CuZn on Si(111) by r²SCAN with HSE06 band edges (remark: this method failed its lab check) -> barrier height ΦBn 0.62 eV, barrier height ΦBp 0.49 eV
NbS on top of β-Ga2O3(010) by r²SCAN with HSE06 band edges (remark: this method failed its lab check) -> barrier height ΦBn 0.42 eV, barrier height ΦBp 3.76 eV